Computed values

AgAu5Sb6 in C2/m by r²SCAN => imaginary dielectric function ε2 (interband only) at 0.5 eV 133, imaginary dielectric function ε2 (interband only) at 0.75 eV 62, imaginary dielectric function ε2 (interband only) at 1 eV 32, imaginary dielectric function ε2 (interband only) at 1.25 eV 24, imaginary dielectric function ε2 (interband only) at 1.5 eV 23, imaginary dielectric function ε2 (interband only) at 2 eV 16
B7P2N3Sb2 in R3m by PET-MAD-S 1.6 (machine-learned potential) => E_form 0.23 eV atom⁻¹
La2In3Si in Pmm2 by r²SCAN => average QTAIM atomic volume of La 25.5 Å3, average QTAIM atomic volume of In 29.0 Å3, average QTAIM atomic volume of Si 27.1 Å3
LiScS2 in P-3m1 by LC-ωPBE => calculated smallest direct gap 8.619 eV